compound & space group & system & theory & remark & result \\
\hline
Zn4BeS5 & I-4m2 & Zn vacancy, site 4e at 0 0 0.2, in the growth that favours it most & r2SCAN with HSE06 band edges & further charges may be stable & formation energy with the Fermi level at midgap 0.69 eV \\
C₁₂H₁₂Cl₄N₂O₄ & C2/c, No. 15 & - & r2SCAN+rVV10 & - & E_f -0.31 eV/atom \\
Ca3Fe2Ge4 & C2/m & - & r²SCAN & - & iron electric field gradient (Vzz) -3.33 ×10²¹ V/m²; asymmetry parameter of the electric field gradient at Fe 0.57 \\
Ag₄Cl₅ & P-1, No. 2 & - & r2SCAN+rVV10 & - & dip position in the reflection spectrum 630 nm; R at the reflectance dip 7 % \\
ordered MgSe₀.₅Te₀.₅ & P4/mmm, No. 123 & - & GGA-PBEsol & - & electron effective mass m* 0.23 m₀ \\
Fe₃MnTa₂ & R-3m, No. 166 & - & AM05 & doubtful: it includes the strain energy of another functional's geometry & E_f -0.22 eV/atom \\
CrFe₂Ir & I4/mmm, No. 139 & - & r²SCAN & metallic, and in good metals electrons carry most of the heat & bulk-to-shear modulus ratio 2.19; vl 4.99 km/s; transverse speed of sound 2.66 km/s; average sound velocity 2.97 km/s; Debye temperature 376 K; minimal lattice thermal conductivity (k_min) 1.0 W/m·K \\
Ga₂Te₃ & Imm2, No. 44 & - & r2SCAN+rVV10 & - & phonon free energy at 50 K 22 meV/atom; phonon free energy at 100 K 15 meV/atom; phonon free energy at 200 K -13 meV/atom; phonon free energy at 298 K -51 meV/atom; phonon free energy at 600 K -214 meV/atom; phonon free energy at 1000 K -490 meV/atom \\